First-principles data

At the r2SCAN+SOC level, Zr4IrPt (P4/mcc) shows a calculated E_gap of 0.00 eV.

According to HSE, KMo6S8 (R-3) has a calculated E_gap of 0.00 eV. In the lab, KMo6S8 (R-3) shows a band gap of 0 eV (Chevrel, a metal, no gap).

At the r²SCAN level, AlBe4O4N (R-3m, no. 166) shows a calculated E_gap of 6.11 eV.

According to r²SCAN, ZnLa3Ge3 (Imm2, no. 44) has a calculated E_gap of 0.00 eV.

At the r2SCAN+U level, TlCo3O6 (C2/m) shows a calculated E_gap of 1.43 eV.

At the GGA-PBEsol level, Nb4Ta3Ti (P4/mmm, no. 123) shows a calculated E_gap of 0.00 eV.

According to r2SCAN+rVV10, AgTl3I4 (Pmmn, no. 59) has a calculated E_gap of 2.55 eV.

At the HSE level, LuRb2Si4O10F (P21/m, no. 11) shows a calculated E_gap of 6.70 eV.

At the sX-LDA level, B8 AlAs shows a calculated E_gap of 0.00 eV. Experimentally, AlAs (F-43m) has a band gap of 2.16 eV (298 K).

According to HSE, C12H17N3O2 (P-1) has a calculated E_gap of 3.68 eV.

According to HSE, ZnMoZrHf (F-43m, no. 216) has a calculated E_gap of 0.00 eV.

According to HSE, NpLi2Cs3Br9 (P-3m1, no. 164) has a calculated E_gap of 2.39 eV.

According to HSE, InY2N(001) (Cmcm, no. 63) (film thickness 4.8 Å) has a calculated E_gap of 0.00 eV.

At the r²SCAN level, ordered In0.125Ga0.375Al0.5N (P3m1, no. 156) (+2.25% strain along the [0001] axis, no transverse cell relaxation) shows a calculated E_gap of 1.54 eV.

At the CAM-B3LYP level, rock salt KBr (Fm-3m, no. 225) (using the r2SCAN-rVV10 relaxed structure) shows a calculated E_gap of 8.47 eV. Experimentally, it has a band gap of 7.4 eV (rock salt, mostly low-temperature values).

According to AM05, AgCa2LiCl6 (R3, no. 146) (+2% equibiaxial strain in (0001)) has a calculated E_gap of 3.65 eV.

According to r2SCAN+rVV10, TlIrZrMg (F-43m, no. 216) has a calculated E_gap of 0.81 eV.

According to HSE12, PtPdV6 (P-4m2, no. 115) ((2,2) superlattice) has a calculated E_gap of 0.00 eV.

According to HSE, In2MnF6 (P-1, no. 2) has a calculated E_gap of 3.55 eV.

At the HSE level, Tb2K3SbTe6 (C2/m, no. 12) (remark: 4f levels left out) shows a calculated E_gap of 2.43 eV.

According to LDA, SbBSe (R-3m, no. 166) (+4.5% equibiaxial strain in (0001)) has a calculated E_gap of 0.00 eV.

According to HSE, IrTlCs2I6 (Fm-3m, no. 225) has a calculated E_gap of 2.25 eV.

According to r²SCAN, Mg2SiO4 (P-3m1) has a calculated E_gap of 5.62 eV. Measurements on Mg2SiO4 (forsterite, Pnma) find a band gap of 8.8 eV (298 K, approximate value).

At the SCAN0 level, C6H2B2Cl2Se4 (P-1, no. 2) shows a calculated E_gap of 4.79 eV.

According to HSE, ordered Pd2NiSi3.5Ge0.5 (Cm, no. 8) has a calculated E_gap of 0.00 eV.

At the r2SCAN-L level, Hf5Zr2N2 (C2/m) shows a calculated E_gap of 0.00 eV.

At the PBEsol+DMFT level, NiTa3W2 (P4/mmm, no. 123) (+6.75% shear, axes [001] and [100]) shows a calculated E_gap of 0.00 eV.

According to rVV10, C14H24N2NiO15P4 (C2/c, no. 15) (under 1 GPa pressure) has a calculated E_gap of 2.16 eV.

According to DD-PBE0, CdHgZn2Se4 (P3m1) (+4.5% shear strain between [11-20] and [1-100]) has a calculated E_gap of 0.86 eV.

At the GGA-PBEsol level, HgScAu2Si2 (P-6m2) (+4.5% biaxial strain in the (0001) plane, other dimensions held) shows a calculated E_gap of 0.00 eV.

According to HISS, ordered Pt4NiZn0.5Hg0.5 (I4/mmm, no. 139) has a calculated E_gap of 0.00 eV.

At the HSE level, CrMg2Lu3S8 (R-3m, no. 166) shows a calculated E_gap of 2.43 eV.